Calculated properties

Calculations on N on Ge's site in CaMgGe [Pnma] (in the growth that favours it most) with r2SCAN with HSE06 band edges (remark: further charges may be stable) yield a formation energy with Fermi level in mid gap of 1.73 eV.

With r²SCAN, we obtain for the Ca-Pt-Ga compound Ca3Pt3Ga [Cmcm] an elastic constant (C11) of 131 GPa, an elastic constant (C12) of 61.1 GPa, an elastic constant (C13) of 61.2 GPa, an elastic constant (C22) of 98.0 GPa, an elastic constant (C23) of 59.9 GPa and an elastic constant (C33) of 111 GPa.

With r²SCAN, we obtain for the Sc-Co-Cu-Au compound Sc2Co3Cu2Au2 [Fmm2] a computed band gap of 0.00 eV.

Calculations on electrons in InSbSe [Cm] with r2SCAN+SOC yield a Seebeck coefficient at 900 K (doping 1e+18 per cm³) of -531 μV/K, a Seebeck coefficient at 900 K (doping 1e+19 per cm³) of -340 μV/K, a Seebeck coefficient at 900 K (doping 1e+20 per cm³) of -194 μV/K and a Seebeck coefficient at 900 K (doping 1e+21 per cm³) of -107 μV/K.